Computed values

With r2SCAN, we obtain for neutral V_Ga in gold gallium tin antimonide (Au4GaSnSb2) (I4/mmm) (32 atoms/cell) an average outward relaxation of the first-neighbor shell around the defect of 0.068 Å and a max. displacement of host atoms of 0.097 Å.
With r2SCAN, we obtain for neutral Sc_Co in ScCoIn5 intermetallic (P4/mmm) (28 atoms/cell) an average outward relaxation of the first-neighbor shell around the defect of 0.145 Å and a max. displacement of host atoms of 0.145 Å.
Calculations on a neutral Mo vacancy in HfMoSi4 (P4/mmm) (24-atom cell) with r2SCAN yield an average outward relaxation of the first-neighbor shell around the defect of -0.045 Å and a max. displacement of host atoms of 0.048 Å.
Calculations on a neutral Ge vacancy (site 2 of 3) in SnGeTe2 (C2) (36-atom cell) with r2SCAN yield an average outward relaxation of the first-neighbor shell around the defect of 0.097 Å and a max. displacement of host atoms of 0.206 Å.
With rVV10, we obtain for neutral V_Te (site 2 of 3) in Ge5Te6 (C2/m) (33 atoms/cell) an average outward relaxation of the first-neighbor shell around the defect of 0.279 Å and a max. displacement of host atoms of 0.479 Å.
With r2SCAN, we obtain for neutral V_Nb (site 2 of 2) in hafnium tantalum niobium nitride (HfTaNbN3) (P3m1) (48 atoms/cell) an average outward relaxation of the first-neighbor shell around the defect of 0.059 Å and a max. displacement of host atoms of 0.095 Å.
With r2SCAN, we obtain for a neutral Nb vacancy (next to 4 C) in AlNbCN (P3m1) (36-atom cell) an average outward relaxation of the first-neighbor shell around the defect of 0.023 Å and a max. displacement of host atoms of 0.347 Å.